Calculated properties

At the r²SCAN level, the (01-12) surface of NiFe5O8 [R-3m] (ending in Fe2O4 over Fe) shows an E_vac − E_F of 5.24 eV.
At the PBEsol level, MgZn3Se2Te2 [#35] shows a formation enthalpy of -0.62 eV atom⁻¹.
In experiments on V7S8 (eliopoulosite, P3221), the density is 4.545 g/cm³ (single crystal, from empirical formula with minor Ni, Fe, Co, Mo, X-ray density). At the r²SCAN level, V7S8 [C2/m] shows a ρ of 4.18 g/cm3, an energy relative to competing phases of 11 meV atom⁻¹ and a cohesive energy (E_coh) of 5.06 eV atom⁻¹.
According to r²SCAN, Y5Ni2Se2 [#64] has an unscreened Drude ħω_p of 1.88 eV, a smallest principal value of unscreened ħω_p of 1.25 eV, a lowest plasmon frequency of 14.92 eV, an opaque-surface solar absorptance α_sol of 52 %, a visible light transmittance of a 10 nm film of 38 % and a hyperbolic spectral bandwidth Δ(ħω) of 0.00 eV.
At the r2SCAN+rVV10 level, KNaTcBr6 [#163] shows a magnitude of C_Q(Na) of 0.773 MHz, a highest NQR transition frequency for Na of 0.387 MHz, an EFG tensor eigenvalue V_zz for Tc of -0.32 ×10²¹ V/m², a η of the EFG at Tc of 0.04, a magnitude of C_Q(Tc) of 1.01 MHz and a highest NQR transition frequency for Tc of 0.168 MHz.
According to HSE06, Ta2Mn3Be [#166] has a bulk modulus of 259 GPa.
At the r²SCAN level, Y8Ge5Te [#82] shows a 4d-projected electron count per Y site in the occupied bands of 2.0, an E_F-referenced center of mass of the occupied Y 4d partial DOS of -2.43 eV, a 4s-projected electron count per Ge site in the occupied bands of 1.4, an E_F-referenced center of mass of the occupied Ge 4s partial DOS of -8.44 eV, a 4p-projected electron count per Ge site in the occupied bands of 3.2 and an E_F-referenced center of mass of the occupied Ge 4p partial DOS of -2.16 eV.
According to r²SCAN, Pd2Cu5Si [#55] has an absorption cross section per unit volume of a small sphere in water from 400 to 700 nm of 22 μm²/μm³ and an absorption cross section per unit volume of a small sphere in water from 700 to 1350 nm of 3.7 μm²/μm³.
According to r²SCAN, BaLa2ScO5 [#71] has a m(Ba) of 0.08 μB and a m(La) of 0.05 μB.
At the r²SCAN level, Ba2SrF8 [#12] shows a vibrational contribution to the free energy at 50 K of 35 meV atom⁻¹, a vibrational contribution to the free energy at 100 K of 31 meV atom⁻¹, a vibrational contribution to the free energy at 200 K of 14 meV atom⁻¹, a vibrational contribution to the free energy at 298 K of -14 meV atom⁻¹, a vibrational contribution to the free energy at 600 K of -142 meV atom⁻¹ and a vibrational contribution to the free energy at 1000 K of -370 meV atom⁻¹.
At the r2SCAN+rVV10 with HSE06 band edges level, the Rb_i defect in RbNaS [#129] (in the growth that favours it most) shows a defect formation energy with E_F halfway between the VBM and CBM of 0.75 eV.
At the HSE06 level, Ba3Sb2O8 [#166] shows an electronic contribution to the dielectric constant of 3.34, a refractive index n of 1.83, a birefringence of 0.043, a sub-gap reflectivity R of 0.086 and a high-frequency polarizability α_∞ of 23.9 Å³ per formula unit.